Simulation summary

Task: estimate the PBEsol result for PbCd2Ti10B16 in #156.
Answer: cell volume (Z = 1) 301.3 Å³ and volume per atom 10.39 Å³

Q: What does r2SCAN give for half-Heusler CuMgSb?
A: The cell volume (12 atoms) is 236.3 Å³.

Q: What does CHGNet 0.3.0 (machine-learned potential) give for CdMgS2 in #156?
A: The cell volume is 98.93 Å³ and the number of formula units Z is 1.

Q: What does r2SCAN+rVV10 give for InCsTe2 in #15?
A: The cell volume is 2746 Å³ and the number of formula units Z is 16.

Q: What does r2SCAN give for TaTiInO6 in #33?
A: The cell volume is 413.6 Å³ and the number of atoms in the cell is 36.

Task: estimate the MACE-MPA-0 (machine-learned potential) result for NbPO5 in #129.
Answer: cell volume (Z = 2) 179.4 Å³

Task: estimate the SevenNet-0 (machine-learned potential) result for Si3C in #156 (remark: doubtful: it relaxed to a cell whose proportions differ from the given one's by over 8%).
Answer: cell volume (12 atoms) 171.1 Å³

Task: estimate the rVV10 result for Sn2MoHfSe8 in #12 (remark: not the ground state).
Answer: cell volume 618.4 Å³ and number of atoms in the cell 24

Q: What does PBE give for ZnMgS2 in #166?
A: The cell volume (hexagonal axes) is 207.0 Å³ and the number of formula units Z is 3.

Q: What does PBEsol give for Ti2NbSi2 in P4/mbm?
A: The cell volume is 150.3 Å³ and the number of atoms in the cell is 10.

Q: What does r2SCAN give for Bi3CsGe2As6O24 in #147?
A: The cell volume is 459.7 Å³ and the number of formula units Z is 1.

Task: estimate the rev-vdW-DF2 result for Ge3Te4 in #166.
Answer: cell volume (hexagonal axes, 21 atoms) 578.8 Å³ and volume per atom 27.56 Å³

Task: estimate the r2SCAN result for Pa2O4S in R-3m.
Answer: cell volume (hexagonal axes, Z = 3) 288.1 Å³ and volume per atom 13.72 Å³

Q: What does r2SCAN give for ThMnGeO in P4/nmm?
A: The cell volume is 141.7 Å³, the number of atoms in the cell is 8 and the volume per atom is 17.71 Å³.

Q: What does r2SCAN give for Sn3SiO5 in #9?
A: The cell volume (36 atoms) is 588.6 Å³.

Q: What does MS-B86bl give for HfScZnGa in F-43m?
A: The cell volume (Z = 4) is 290.2 Å³ and the volume per atom is 18.14 Å³.